DFT results

In3RhMg3Ge2 (P-62m, #189)
functional: r²SCAN
σ_abs/V for a small spherical nanoparticle in water at λ = 400–700 nm: 12 μm²/μm³
σ_abs/V for a small spherical nanoparticle in water at λ = 700–1350 nm: 3.7 μm²/μm³

Fe4CaBaO7 (Cc, #9)
functional: r²SCAN+U
distance to the convex hull: 23 meV per atom
D_calc: 4.67 g/cc

AuRhNbTa (P4mm, #99)
functional: r²SCAN
wavelength of the reflectance dip: 740 nm
reflectance at the dip: 52 %

SnZr2Sc (Cmcm, #63)
functional: r²SCAN
average formation energy E_f for a vacancy set: 2.50 eV

α-Ge3N4, germanium vacancy, Wyck. 6c, x/a = 0.09, y/b = 0.83, z/c = 0.3
functional: HSE06
ε(−2/−4) − Ev: 3.07 eV
Ec − ε(−2/−4): 0.73 eV

NaFe(AsO4)F (C2/c)
functional: r²SCAN+U
average volume per atom: 12.1 Å3/atom

TaBiS4 (C2/m, #12)
functional: r²SCAN+rVV10
enthalpy of formation: -0.75 eV per atom

A-type Y2O3 (P-3m1)
functional: r²SCAN
computed min. direct gap: 5.20 eV
measured: Y2O3 (Ia-3): band gap 5.5 eV